{"compound": "CaScAu4Al2", "space_group": "R-3m", "method": "r2SCAN", "quadrupole coupling size (Sc) [MHz]": 5.24, "highest NQR line (Sc) [MHz]": 1.12, "field gradient Vzz (Al) [×10²¹ V/m²]": 2.61, "field gradient's asymmetry (Al)": 0.00, "quadrupole coupling size (Al) [MHz]": 9.26, "highest NQR line (Al) [MHz]": 2.78}
{"compound": "non-crystalline Zr–Y–Cu–Ti (29 at.% Zr, 27 at.% Y, 22 at.% Cu and 22 at.% Ti)", "method": "r2SCAN", "remark": "a learned potential made the glass", "density [g/cm³]": 5.715, "mean coordination": 12.05, "mean bond length [Å]": 3.126, "formation energy [eV/atom]": 0.065}
{"compound": "CsPb3Br7", "space_group": "C2/m", "method": "HSE06", "calculated band gap [eV]": 3.31}
{"compound": "Ru2Rh3Pt4", "space_group": "C2/m", "method": "r2SCAN", "states at the Fermi level per eV per atom of its element (Ru 4d)": 1.54, "states at the Fermi level per eV per atom of its element (Rh 4d)": 1.29, "states at the Fermi level per eV per atom of its element (Pt 5d)": 0.81}
{"compound": "Mg3Au4Al", "space_group": "P4/mmm", "method": "r2SCAN", "shear modulus [GPa]": 33.6, "Young's modulus [GPa]": 90.9, "Poisson ratio": 0.35, "density [g/cm³]": 10.8, "hydrostatic bulk modulus [GPa]": 102, "universal anisotropy index": 2.5}
{"compound": "Zr4Fe2Al5", "space_group": "P2/m", "method": "r2SCAN", "nearest neighbours (Fe–Fe) [Å]": 2.33, "nearest neighbours (Zr–Fe) [Å]": 2.67, "nearest neighbours (Fe–Al) [Å]": 2.69, "nearest neighbours (Al–Al) [Å]": 2.71}
{"compound": "ScZn2", "space_group": "Imma", "method": "r2SCAN", "mean Bader charge (Sc) [e]": 1.54, "mean Bader charge (Zn) [e]": -0.77}
{"compound": "La8Cu2Al", "space_group": "C2/m", "method": "r2SCAN", "quadrupole coupling size (Al) [MHz]": 4.84, "highest NQR line (Al) [MHz]": 1.39}